| compound | space group | functional | result |
|---|---|---|---|
| LaRhAg | Pmma, orthorhombic | DFT-r2SCAN | Ag 4d orbital occupancy per atom 9.8; occupied Ag 4d band center relative to the Fermi level -4.70 eV |
| La2Cu2Zn | C2/c | DFT-r2SCAN | La 5d orbital occupancy per atom 2.6; occupied La 5d band center relative to the Fermi level -1.91 eV; La 4f orbital occupancy per atom 0.2; occupied La 4f band center relative to the Fermi level -1.50 eV; Cu 3d orbital occupancy per atom 9.7; occupied Cu 3d band center relative to the Fermi level -3.33 eV |
| La5Te4S | I4/mmm | r²SCAN+rVV10 | La 5d orbital occupancy per atom 2.2; La 4f orbital occupancy per atom 0.2; occupied La 4f band center relative to the Fermi level -2.06 eV; Te 5s orbital occupancy per atom 1.6; occupied Te 5s band center relative to the Fermi level -12.19 eV; Te 5p orbital occupancy per atom 4.3 |
| Ba2MnPuS5 | Cmc21, orthorhombic | r²SCAN+rVV10 | Ba 5p orbital occupancy per atom 6.0; occupied Ba 5p band center relative to the valence band maximum -12.18 eV; Mn 3d orbital occupancy per atom 5.3; occupied Mn 3d band center relative to the valence band maximum -2.41 eV; Pu 6d orbital occupancy per atom 2.4; Pu 5f orbital occupancy per atom 5.1 |
| Li3TlPa2Se6 | C2/m | r²SCAN+rVV10 | Se 4p orbital occupancy per atom 4.6; occupied Se 4p band center relative to the valence band maximum -3.04 eV |
| LaYPd2In4 | Amm2 | DFT-r2SCAN | La 5d orbital occupancy per atom 2.2; occupied La 5d band center relative to the Fermi level -2.31 eV; La 4f orbital occupancy per atom 0.2; occupied La 4f band center relative to the Fermi level -1.80 eV; Y 4d orbital occupancy per atom 1.9; occupied Y 4d band center relative to the Fermi level -2.17 eV |
| GdZnInTe3 | Cmcm, orthorhombic | r²SCAN+rVV10 | Gd 5d orbital occupancy per atom 2.0; Gd 4f orbital occupancy per atom 7.1; occupied Gd 4f band center relative to the valence band maximum -5.59 eV; Zn 3d orbital occupancy per atom 10; occupied Zn 3d band center relative to the valence band maximum -7.43 eV; In 5s orbital occupancy per atom 1.9 |
| CuMg3O4 | Pm-3m, cubic | DFT-r2SCAN | Cu 3d orbital occupancy per atom 9.3; occupied Cu 3d band center relative to the Fermi level -2.62 eV; O 2p orbital occupancy per atom 5.4; occupied O 2p band center relative to the Fermi level -4.23 eV |